GePbCSn (Pmm2) by PET-MAD-S 1.6 (machine-learned potential) (remark: doubtful: it relaxed to a cell whose proportions differ from the given one's by over 8%) → volume of the unit cell (Z = 1) 93.45 Å³
lead hafnium niobium oxide Pb2HfNbO6 (Pmm2) by GGA-PBE → volume of the unit cell (Z = 1) 141.2 Å³, volume per atom 14.12 Å³
Heusler Co2GaMn by HSE06 (remark: doubtful) → volume of the unit cell 216.4 Å³, number of atoms in the cell 16
cadmium uranate (Cmmm) by r²SCAN → volume of the unit cell 171.0 Å³, number of formula units Z 2
CuCo3Al2 intermetallic (P4/mmm) by LDA → volume of the unit cell 64.89 Å³, number of atoms in the cell 6
BeCaHSb (P3m1) by r²SCAN → volume of the unit cell (Z = 1) 69.26 Å³
NaLiSO4 (P63) by MACE-MPA-0 (machine-learned potential) → volume of the unit cell 189.0 Å³, number of formula units Z 2
Cu2LuO2ScSe2 (P4mm) by r²SCAN → volume of the unit cell 122.2 Å³, number of atoms in the cell 8
calcium strontium platinum oxide CaSrPt2O6 (P-6m2) by MACE-MPA-0 (machine-learned potential) → volume of the unit cell 141.9 Å³, number of formula units Z 1, volume per atom 14.19 Å³
O8PtS2 (C2/m) by LDA → volume of the unit cell (Z = 2) 274.3 Å³
hafnium platinum silicide HfPtSi (Pnma) by PET-OMAD-S (machine-learned potential) → volume of the unit cell (Z = 4) 189.4 Å³
antiperovskite InLa3N (Pm-3m) by GGA-PBE → volume of the unit cell 136.0 Å³, number of formula units Z 1, volume per atom 27.21 Å³
BGa3N3P (Cm) by r²SCAN → volume of the unit cell (Z = 2) 189.8 Å³
Sc2PtGa3 intermetallic (Fmmm) by r²SCAN → volume of the unit cell (Z = 8) 836.6 Å³
rubidium cerium chloride Rb5Ce2Cl12 (C2/m) by r²SCAN+U → volume of the unit cell (Z = 2) 1259 Å³
cesium sodium iron chloride double perovskite (Fm-3m) by MACE-MPA-0 (machine-learned potential) → volume of the unit cell 1162 Å³, number of atoms in the cell 40
Ag3AsSe4 (Pmn21) by r²SCAN → volume of the unit cell (Z = 2) 405.1 Å³
chalcopyrite cadmium tin arsenide (I-42d) by PBE+D3(BJ) → volume of the unit cell (16 atoms) 450.3 Å³
NaRuFeP2 (I-4m2) by SCAN → volume of the unit cell (10 atoms) 143.7 Å³, volume per atom 14.37 Å³
Mn2Fe3Sn3 intermetallic (Pmmm) by GGA-PBEsol → volume of the unit cell (8 atoms) 117.4 Å³, volume per atom 14.67 Å³
ordered Nb0.75Ta0.25O2 (Cmmm) by r²SCAN → volume of the unit cell 283.8 Å³, number of atoms in the cell 24
europium copper hydride Eu2CuH6 (P-3m1) by GGA-PBEsol → volume of the unit cell 87.05 Å³, number of formula units Z 1
Ba2OPb2Sb2 (I4/mmm) by SevenNet-l3i5 (machine-learned potential) → volume of the unit cell (Z = 2) 445.7 Å³, volume per atom 31.84 Å³
C3NTh4 (Pm-3m) by r²SCAN → volume of the unit cell (8 atoms) 151.0 Å³